First-principles data

Crystal; Space group; Functional; Result
barium rhodium niobium oxide Ba2RhNbO6; Fm-3m, no. 225; r2SCAN; "single-crystal elastic constant C11 332 GPa; single-crystal elastic constant C12 98.5 GPa; single-crystal elastic constant C44 88.5 GPa"
ThSe2Br2; C2/m, no. 12; r2SCAN+rVV10; "single-crystal elastic constant C11 35.4 GPa; single-crystal elastic constant C12 21.3 GPa; single-crystal elastic constant C13 5.8 GPa; single-crystal elastic constant C22 50.0 GPa; single-crystal elastic constant C23 11.2 GPa; single-crystal elastic constant C33 23.4 GPa"
calcium aluminum silicide Ca3Al2Si4; C2/m, no. 12; r2SCAN; single-crystal elastic constant C46 -1.2 GPa
CaLaIr4; F-43m; r2SCAN; "single-crystal elastic constant C11 244 GPa; single-crystal elastic constant C12 154 GPa; single-crystal elastic constant C44 65.2 GPa"
silver copper indium telluride Ag3CuIn4Te8; P-4, no. 81; r2SCAN+rVV10 and r2SCAN; "single-crystal elastic constant C11 58.6 GPa; single-crystal elastic constant C12 40.0 GPa; single-crystal elastic constant C13 40.6 GPa; single-crystal elastic constant C33 59.3 GPa; single-crystal elastic constant C44 20.8 GPa; single-crystal elastic constant C66 21.4 GPa"
Au5In2Sn2 intermetallic; C2/m, no. 12; r2SCAN; single-crystal elastic constant C46 8.5 GPa
CaVTeO6; P-31c; r2SCAN; "single-crystal elastic constant C11 246 GPa; single-crystal elastic constant C12 133 GPa; single-crystal elastic constant C13 56.6 GPa; single-crystal elastic constant C33 119 GPa; single-crystal elastic constant C44 43.9 GPa; single-crystal elastic constant C15 17.6 GPa"
ordered Ta0.75Nb0.25; P4/mmm, no. 123; r2SCAN; "single-crystal elastic constant C11 272 GPa; single-crystal elastic constant C12 154 GPa; single-crystal elastic constant C13 160 GPa; single-crystal elastic constant C33 269 GPa; single-crystal elastic constant C44 60.2 GPa; single-crystal elastic constant C66 55.7 GPa"
ordered Sr1.5Ca0.5NiWO6; P1, no. 1; r2SCAN+U; "single-crystal elastic constant C44 84.7 GPa; single-crystal elastic constant C55 82.2 GPa; single-crystal elastic constant C66 65.5 GPa; single-crystal elastic constant C14 0.5 GPa; single-crystal elastic constant C15 1.6 GPa; single-crystal elastic constant C16 1.2 GPa"
C8H5Mn2NO8; P-1, no. 2; r2SCAN+rVV10; "single-crystal elastic constant C45 -0.7 GPa; single-crystal elastic constant C46 6.7 GPa; single-crystal elastic constant C56 0.2 GPa"
Zn2Ga5Al4 intermetallic; P-1, no. 2; r2SCAN; "single-crystal elastic constant C44 7.5 GPa; single-crystal elastic constant C55 5.9 GPa; single-crystal elastic constant C66 7.8 GPa; single-crystal elastic constant C14 0.2 GPa; single-crystal elastic constant C15 0.8 GPa; single-crystal elastic constant C16 0.3 GPa"
ordered Ba1.5Sr0.5Cu; C2/m, no. 12; r2SCAN+rVV10; "single-crystal elastic constant C44 8.5 GPa; single-crystal elastic constant C55 6.7 GPa; single-crystal elastic constant C66 7.3 GPa; single-crystal elastic constant C15 3.6 GPa; single-crystal elastic constant C25 -0.5 GPa; single-crystal elastic constant C35 2.4 GPa"
Ti2Zn3In3 intermetallic; Pmmm, no. 47; r2SCAN; "single-crystal elastic constant C11 177 GPa; single-crystal elastic constant C12 59.9 GPa; single-crystal elastic constant C13 63.4 GPa; single-crystal elastic constant C22 172 GPa; single-crystal elastic constant C23 59.8 GPa; single-crystal elastic constant C33 174 GPa"
Zr10Bi7 intermetallic; P-31m, no. 162; r2SCAN; "single-crystal elastic constant C11 171 GPa; single-crystal elastic constant C12 74.2 GPa; single-crystal elastic constant C13 68.1 GPa; single-crystal elastic constant C33 168 GPa; single-crystal elastic constant C44 37.0 GPa; single-crystal elastic constant C15 8.4 GPa"
Sc3IrGa3Ge2; P-62m; r2SCAN; "single-crystal elastic constant C11 190 GPa; single-crystal elastic constant C12 63.8 GPa; single-crystal elastic constant C13 73.7 GPa; single-crystal elastic constant C33 219 GPa; single-crystal elastic constant C44 89.7 GPa"
lanthanum indium sulfide La3In5S12; Ia-3d, no. 230; r2SCAN+rVV10; "single-crystal elastic constant C11 97.2 GPa; single-crystal elastic constant C12 57.3 GPa; single-crystal elastic constant C44 29.3 GPa"
C16H20Br4CdN6O8; P-1, no. 2; r2SCAN+rVV10; "single-crystal elastic constant C44 9.4 GPa; single-crystal elastic constant C55 11.6 GPa; single-crystal elastic constant C66 22.5 GPa; single-crystal elastic constant C14 1.0 GPa; single-crystal elastic constant C15 12.7 GPa; single-crystal elastic constant C16 22.0 GPa"
lanthanum magnesium nitride LaMgN3; P-1, no. 2; r2SCAN; "single-crystal elastic constant C45 2.6 GPa; single-crystal elastic constant C46 -3.9 GPa; single-crystal elastic constant C56 14.4 GPa"
platinum bismuth sulfide Pt3Bi2S2; I213, no. 199; r2SCAN; "single-crystal elastic constant C11 110 GPa; single-crystal elastic constant C12 67.0 GPa; single-crystal elastic constant C44 8.0 GPa"
titanium(III) oxyfluoride; P2/m, no. 10; r2SCAN+U; "single-crystal elastic constant C11 315 GPa; single-crystal elastic constant C12 141 GPa; single-crystal elastic constant C13 24.4 GPa; single-crystal elastic constant C22 343 GPa; single-crystal elastic constant C23 38.4 GPa; single-crystal elastic constant C33 522 GPa"
CsErSiS4; P212121; r2SCAN+rVV10 and r2SCAN; "single-crystal elastic constant C11 62.1 GPa; single-crystal elastic constant C12 16.7 GPa; single-crystal elastic constant C13 10.8 GPa; single-crystal elastic constant C22 79.2 GPa; single-crystal elastic constant C23 11.7 GPa; single-crystal elastic constant C33 52.3 GPa"
yttrium tantalate; P21/c, no. 14; r2SCAN; "single-crystal elastic constant C11 259 GPa; single-crystal elastic constant C12 156 GPa; single-crystal elastic constant C13 133 GPa; single-crystal elastic constant C22 268 GPa; single-crystal elastic constant C23 152 GPa; single-crystal elastic constant C33 362 GPa"
La10In3Sn3; P-62m; r2SCAN; "single-crystal elastic constant C11 85.5 GPa; single-crystal elastic constant C12 39.0 GPa; single-crystal elastic constant C13 26.8 GPa; single-crystal elastic constant C33 52.2 GPa; single-crystal elastic constant C44 22.1 GPa"
barium lanthanum zirconium oxide Ba2LaZrO6; C2/m, no. 12; r2SCAN; single-crystal elastic constant C46 -7.4 GPa